DFT results

| crystal | space group | case | method | result |
|---|---|---|---|---|
| TiOF | No. 123 | - | r2SCAN, from the optical spectrum | plasma frequency ω_p of the free electrons 4.89 eV |
| barium palladium germanide Ba₂PdGe₃ | No. 69 | - | r2SCAN meta-GGA | ε′(633 nm) 4.1; imaginary part of the dielectric function at 633 nm 8.9 |
| HfZnBi | I4/mmm | on the lattice of TiZnBi | HSE06 hybrid DFT | lowest zone-centre optic mode frequency (negative when imaginary) 68.34 cm^-1 |
| ordered ZrI₂.₅Cl₀.₅ | No. 38 | - | r2SCAN+D3(BJ)-ATM | cell volume per atom 37.9 Å^3/atom |
| Mo-Rh-Pt compound Mo₂RhPt | No. 123 | neutral Mo on the Pt site (Mo(Pt)), calculated in a cell of 32 atoms | r2SCAN+SOC | D(E) averaged from about 0.4 eV below to about 0.4 eV above E_F 0.680 states/eV per atom |
| Ta-Pd-Au compound TaPd₂Au | No. 47 | - | r2SCAN meta-GGA | closest Pd–Pd contact distance 2.76 Å; Ta–Pd nearest-neighbor distance 2.79 Å; Pd–Au nearest-neighbor distance 2.83 Å |
| lithium gold zirconium telluride LiAu₃ZrTe₄ | No. 215 | - | r2SCAN+rVV10 | formation enthalpy -0.52 eV atom⁻¹ |
| yttrium molybdenum oxide Y₆MoO₁₂ | No. 148 | - | r2SCAN meta-GGA | mean atoms-in-molecules (AIM) charge on Y 2.24 e; mean atoms-in-molecules (AIM) charge on Mo 2.91 e; mean atoms-in-molecules (AIM) charge on O -1.36 e |